We ran PET-OMat-S (machine-learned potential) on GeSiC (space group P3m1, no. 156) and found that its conventional cell volume is 85.58 Å³ and its number of formula units Z is 2.
We ran MACE-MPA-0+D3(BJ) (machine-learned potential) on zirconium dichloride (ZrCl2) (space group Fmm2, no. 42) and found that its unit cell volume (12 atoms) is 274.9 Å³ and its volume per atom is 22.91 Å³.
We ran DFT-r2SCAN on CaYCuSi3 (calcium yttrium copper silicide) (space group Fmmm, no. 69) and found that its unit-cell volume (48 atoms) is 925.9 Å³.
When Cd3SiO5 (space group P4/nmm) is calculated with r2SCAN+rVV10, the unit-cell volume is 230.6 Å³ and the number of formula units Z is 2.